{"formula": "bilayer with MoSi2N4 on top of GeBi2Te4", "xc": "HSE06 with r2SCAN's spin-orbit shift", "computed upper sheet's gap [eV]": 2.40}